{"compound": "MgCd4Se5", "space_group": "I-4", "system": "cadmium monovacancy (V_Cd), under the most favorable growth conditions for the defect", "method": "r2SCAN+rVV10 with HSE06 band edges", "energy of formation for net charge +3 with the electron chemical potential at the VBM [eV]": 1.51, "energy of formation for net charge +2 with the electron chemical potential at the VBM [eV]": 1.32, "energy of formation for net charge 0 with the electron chemical potential at the VBM [eV]": 2.49, "energy of formation for net charge -1 with the electron chemical potential at the VBM [eV]": 2.90, "energy of formation for net charge -2 with the electron chemical potential at the VBM [eV]": 4.00}
{"compound": "HgCdTe2", "space_group": "P3m1", "system": "Te on Hg's site, in the growth that favours it most", "method": "r2SCAN+rVV10 with HSE06 band edges", "remark": "further charges may be stable", "energy of formation for net charge +2 with the electron chemical potential at the VBM [eV]": 1.06, "energy of formation for net charge +1 with the electron chemical potential at the VBM [eV]": 1.09, "energy of formation for net charge 0 with the electron chemical potential at the VBM [eV]": 1.32}
{"compound": "Cd4SeS3", "space_group": "R3m", "system": "Se on S's site, site 3a at 0 0 0.56, in the growth that favours it most", "method": "r2SCAN+rVV10 with HSE06 band edges", "energy of formation for net charge 0 with the electron chemical potential at the VBM [eV]": 0.02}
{"compound": "rock-salt barium monosulfide", "space_group": "Fm-3m", "system": "chlorine atom occupying a sulfur lattice site (Cl_S), under the most favorable growth conditions for the defect", "method": "r2SCAN+rVV10 with HSE06 band edges", "energy of formation for net charge +1 with the electron chemical potential at the VBM [eV]": -2.85, "energy of formation for net charge 0 with the electron chemical potential at the VBM [eV]": 0.24}
{"compound": "BaAgP3O9", "space_group": "P212121", "system": "Sr on Ag's site, in the growth that favours it most", "method": "r2SCAN with HSE06 band edges", "remark": "further charges may be stable", "energy of formation for net charge +1 with the electron chemical potential at the VBM [eV]": -0.80}
{"compound": "BaAgSb", "space_group": "P63/mmc", "system": "tellurium atom occupying an antimony lattice site (Te_Sb), under the most favorable growth conditions for the defect", "method": "r2SCAN+rVV10 with HSE06 band edges", "energy of formation for net charge +1 with the electron chemical potential at the VBM [eV]": 1.06, "energy of formation for net charge 0 with the electron chemical potential at the VBM [eV]": 1.55}
{"compound": "skutterudite CoAs3", "space_group": "Im-3", "system": "interstitial H, in the growth that favours it most", "method": "r2SCAN with HSE06 band edges", "energy of formation for net charge +1 with the electron chemical potential at the VBM [eV]": 1.73, "energy of formation for net charge 0 with the electron chemical potential at the VBM [eV]": 1.67, "energy of formation for net charge -1 with the electron chemical potential at the VBM [eV]": 2.26}
{"compound": "CaB5O8(OH)·H2O", "space_group": "P21/c", "system": "hydrogen interstitial (H_i), under the most favorable growth conditions for the defect", "method": "r2SCAN+rVV10 with HSE06 band edges", "energy of formation for net charge +1 with the electron chemical potential at the VBM [eV]": -2.48, "energy of formation for net charge -1 with the electron chemical potential at the VBM [eV]": 5.85}